First-principles data

| Crystal | Space group | Case | Functional | Calculated least direct gap [eV] | experiment |
|---|---|---|---|---|---|
| Ag₂PbNpCl₈ | P1̄ | - | HSE06 | 2.25 | - |
| Y3Sc2Al3O12 | Ia-3d | on the r2SCAN structure | TASK | 6.16 | band gap = 6.0 eV (garnet, 298 K) |